| Compound | Symmetry | Method | Result |
|---|---|---|---|
| Cs3AuI2 | I4/mmm | rev-vdW-DF2 | cell volume V (12 atoms) 666.6 Å³ |
| Dy₃ErS₈Tl₄ | R3̄m | r²SCAN+rVV10 | cell volume V (hexagonal axes, 48 atoms) 1224 Å³; volume per atom 25.51 Å³ |
| WSSe | P-3m1 | GFN1-xTB (tight binding) | cell volume V (6 atoms) 107.7 Å³ |
| BSnTaZr | P3m1 | r2SCAN meta-GGA | cell volume V (16 atoms) 283.3 Å³ |